crystal, space group, system, functional, remark, result, expt.
orthorhombic Al1 Mg2 Pd1 Pt2 Zr3, Amm2, -, r2SCAN, -, energy above the convex hull 19 meV/atom; E_coh per atom 5.22 eV atom⁻¹; density of states at the Fermi level 0.55 per eV per atom; bare Sommerfeld coefficient 11.79 mJ/(mol K²); density 8.42 g/cm3; ΔHf (incl. SOC) -0.826 eV atom⁻¹, -
tetragonal Co3 Cu1 Ni12, P4/mmm, -, r2SCAN, -, energy above the convex hull 26 meV/atom; E_coh per atom 4.60 eV atom⁻¹; density of states at the Fermi level 0.90 per eV per atom; bare Sommerfeld coefficient 33.8 mJ/(mol K²); density 9.22 g/cm3, -
orthorhombic Hg5 Na1, Cmmm, -, r2SCAN, -, energy above the convex hull 0.0 meV/atom; E_coh per atom 0.72 eV atom⁻¹; density of states at the Fermi level 0.34 per eV per atom; bare Sommerfeld coefficient 4.80 mJ/(mol K²); density 11.33 g/cm3; ΔHf (incl. SOC) -0.153 eV atom⁻¹, -
tetragonal As1 Ga1 La1 Rh2, P4/nmm, -, r2SCAN, -, energy above the convex hull 75 meV/atom; E_coh per atom 5.09 eV atom⁻¹; density of states at the Fermi level 0.81 per eV per atom; bare Sommerfeld coefficient 9.60 mJ/(mol K²); density 8.77 g/cm3, -
monoclinic N1 O1 Se2 Tb3, C2/m, -, r2SCAN, -, heat capacity at constant volume (50 K) 49.0 J/(mol K); heat capacity at constant volume (100 K) 97.3 J/(mol K); heat capacity at constant volume (200 K) 137.9 J/(mol K); heat capacity at constant volume (298 K) 154.0 J/(mol K); heat capacity at constant volume (600 K) 168.7 J/(mol K); heat capacity at constant volume (1000 K) 172.2 J/(mol K), -
monoclinic Fe2 Si4 Zr3, C2/m, -, r2SCAN, -, energy above the convex hull 44 meV/atom; E_coh per atom 5.71 eV atom⁻¹; density of states at the Fermi level 0.43 per eV per atom; bare Sommerfeld coefficient 9.18 mJ/(mol K²); density 5.89 g/cm3, -
Sn-doped AuSb₂ (Sn on 3/16 Sb sites), -, -, r2SCAN, -, (V_compound − V_elements)/V_elements -4.46 %; enthalpy of formation -0.0924 eV/atom; energy relative to competing phases -0.0068 eV/atom, -
"glassy Zr-Au-Cu (19 at.% Au and 10 at.% Cu, balance Zr)", -, -, r2SCAN, a learned potential made the glass, S_vib(300 K) 4.88 k_B per atom; zero-point vibrational energy 23.5 meV/atom, -
monoclinic Ge3 La6 S2 Te1, C2/m, -, r2SCAN+rVV10, -, energy above the convex hull 49 meV/atom; E_coh per atom 5.47 eV atom⁻¹; density of states at the Fermi level 0.16 per eV per atom; bare Sommerfeld coefficient 4.6 mJ/(mol K²); density 5.79 g/cm3; ΔHf (incl. SOC) -1.622 eV atom⁻¹, -
BaAuInSn2, Imm2, -, r2SCAN, -, energy above the convex hull 1 meV/atom; E_coh per atom 3.47 eV atom⁻¹; density of states at the Fermi level 0.32 per eV per atom; bare Sommerfeld coefficient 3.80 mJ/(mol K²); density 8.04 g/cm3; ΔHf (incl. SOC) -0.602 eV atom⁻¹, -
amorphous Si54Mg26Ti20 oxide, -, -, r2SCAN+rVV10, a learned potential made the glass, S_vib(300 K) 1.83 k_B per atom; zero-point vibrational energy 92.0 meV/atom, -
Nb2PtSe2S4, C2/m, -, r2SCAN+rVV10, -, energy above the convex hull 38 meV/atom; E_coh per atom 5.08 eV atom⁻¹; density of states at the Fermi level 0.13 per eV per atom; bare Sommerfeld coefficient 2.70 mJ/(mol K²); density 6.07 g/cm3; ΔHf (incl. SOC) -0.922 eV atom⁻¹, -
LiMgCr6GaC3, P312, "double counting: fixed, bands: pbesol, kelvin: 600", PBEsol+DMFT at 600 K with a fixed double counting, -, magnetic-ion contribution to the states at the poorer edge of the DMFT gap (0 if there is no gap or a wide band sets it) 0.00 %; electronic heat capacity coefficient by DMFT 110 mJ/(mol K²), -
Si-Al-O glass (cation ratio Si:Al = 90:10), -, -, r2SCAN+rVV10, a learned potential made the glass, S_vib(300 K) 1.67 k_B per atom; zero-point vibrational energy 104 meV/atom, -
Pd7P3, R-3, -, r2SCAN, -, energy above the convex hull 5 meV/atom; E_coh per atom 4.39 eV atom⁻¹; density of states at the Fermi level 0.35 per eV per atom; bare Sommerfeld coefficient 8.2 mJ/(mol K²); density 9.42 g/cm3, "Pd7P3 (rhombohedral, R3): density 9.53 g/cm³ (X-ray density, X-ray diffraction)"
tetragonal ordered Mg₀.₅Zn₀.₅Pt, I4/mmm, -, r2SCAN, -, energy above the convex hull 0.0 meV/atom; E_coh per atom 4.42 eV atom⁻¹; density of states at the Fermi level 0.22 per eV per atom; bare Sommerfeld coefficient 1.06 mJ/(mol K²); density 13.52 g/cm3; ΔHf (incl. SOC) -0.745 eV atom⁻¹, -
La2YFeBi, P4/mmm, -, r2SCAN+rVV10, -, energy above the convex hull 189 meV/atom; E_coh per atom 4.43 eV atom⁻¹; density of states at the Fermi level 0.68 per eV per atom; bare Sommerfeld coefficient 8.00 mJ/(mol K²); density 7.58 g/cm3; ΔHf (incl. SOC) -0.354 eV atom⁻¹, -
glassy Ni₄Si, -, -, r2SCAN, a learned potential made the glass; some cells are partly ordered, S_vib(300 K) 3.39 k_B per atom; zero-point vibrational energy 40.7 meV/atom, -
LaPd4Pt, Cmmm, -, r2SCAN, -, energy above the convex hull 0.0 meV/atom; E_coh per atom 4.99 eV atom⁻¹; density of states at the Fermi level 0.77 per eV per atom; bare Sommerfeld coefficient 10.92 mJ/(mol K²); density 11.4 g/cm3; ΔHf (incl. SOC) -0.651 eV atom⁻¹, -
hexagonal aluminium diboride (AlB2), P6/mmm, -, PET-OMAD-S (machine-learned potential), -, coefficient of linear expansion at 300 K averaged over the three principal axes 11.76 ppm/K; Grüneisen coefficient at a temperature of 300 K 2.020; heat capacity at 300 K under constant pressure 48.93 J/(mol K); entropy at 298.15 K 35.31 J/(mol K), "heat capacity 43.64 J/(mol K) (298.15 K), standard entropy 34.73 J/(mol K) (298.15 K)"
orthorhombic Au2 Mg8 Pd1, Immm, -, r2SCAN, -, energy above the convex hull 37 meV/atom; E_coh per atom 2.66 eV atom⁻¹; density of states at the Fermi level 0.32 per eV per atom; bare Sommerfeld coefficient 8.4 mJ/(mol K²); density 5.51 g/cm3; ΔHf (incl. SOC) -0.434 eV atom⁻¹, -
trigonal Mo1 O6 Sb1 Sr1, P-31c, -, r2SCAN+U, -, heat capacity at constant volume (50 K) 33.3 J/(mol K); heat capacity at constant volume (100 K) 75.6 J/(mol K); heat capacity at constant volume (200 K) 135.0 J/(mol K); heat capacity at constant volume (298 K) 170.1 J/(mol K); heat capacity at constant volume (600 K) 207.9 J/(mol K); heat capacity at constant volume (1000 K) 217.8 J/(mol K), -
MgRh3Ga2, P4/mmm, -, r2SCAN, -, energy above the convex hull 37 meV/atom; E_coh per atom 4.69 eV atom⁻¹; density of states at the Fermi level 0.21 per eV per atom; bare Sommerfeld coefficient 2.94 mJ/(mol K²); density 9.43 g/cm3, -
trigonal Bi2 Eu1 O6, P-31m, -, r2SCAN, -, energy above the convex hull 90 meV/atom; E_coh per atom 4.20 eV atom⁻¹; density of states at the Fermi level 0.36 per eV per atom; bare Sommerfeld coefficient 7.65 mJ/(mol K²); density 7.98 g/cm3; ΔHf (incl. SOC) -1.455 eV atom⁻¹, -